DFT results

Measurements on Cr2B (phase not stated) find a work function of 2.58 eV (298 K). DFT (r2SCAN) predicts that the CuAl2-type dichromium boride (312) surface (without spin polarization) has an electron work function of 4.59 eV.

r2SCAN shifted to the HSE06 gap with spin–orbit coupling gives Rb3Na2TlBi2 (space group P3m1) a theoretical E$_{onset}$ − E$_g$ of 0.16 eV, a direct absorption onset at α = 10 μm⁻¹ of 0.81 eV, a direct contribution to the absorption coefficient at 589 nm of 37 per μm and a photovoltaic efficiency limit of a 0.5 μm film from direct optical transitions of 9.7 %.

DFT (r2SCAN) predicts that Zr$_2$CBi (space group No. 194) has a principal EFG component V$_{zz}$ at the Bi site of -52.7 ×10²¹ V/m², a η of the EFG at Bi of 0.00, a Bi NQCC (absolute value) of 538 MHz and a highest nuclear quadrupole resonance frequency of bismuth of 89.7 MHz.

DFT (r2SCAN) gives PdPt$_2$Ge (space group No. 69) a real dielectric function ε$_1$(633 nm) of -0.66 and an absorptive part ε$_2$ of the complex permittivity for 633 nm light of 34.

DFT (r2SCAN) gives CaGeS2 (space group Pmc21) (at 600 K) a median heat-carrier speed in the most thermally conductive direction of 2.2 km s⁻¹ and a median phonon lifetime (heat-carrying modes, κ$_{max}$ direction) of 1.6 ps.

r2SCAN+U gives SrNi$_2$As$_2$O$_8$ (space group No. 148) a net magnetic moment μ of 0.00 Bohr magnetons per atom.

DFT (r2SCAN) gives VTi$_4$Ge$_3$ (space group No. 140) a mean atomic volume of 15.4 A^3/atom.

DFT (r2SCAN) predicts that Ga$_2$RhLaSi (space group No. 44) has a N(E$_F$) of 0.43 per eV per atom.